r2SCAN+U run on monoclinic Pu2TlNaCl8 (P2/m) finished: sodium electric field gradient (Vzz) = 0.90 ×10²¹ V/m², electric field gradient asymmetry η at the sodium nucleus = 0.34, modulus of the sodium nuclear quadrupole coupling e²Qq/h = 2.26 MHz, highest-frequency Na NQR line = 1.15 MHz, thallium electric field gradient (Vzz) = 8.26 ×10²¹ V/m², electric field gradient asymmetry η at the thallium nucleus = 0.66
r2SCAN with HSE06 band edges run on stannite SnBeCu2S4, Fe atom occupying a Sn lattice site, in the growth limit that most favours this defect (remark: further charges may be stable) finished: defect formation energy with EF halfway between the VBM and CBM = 0.61 eV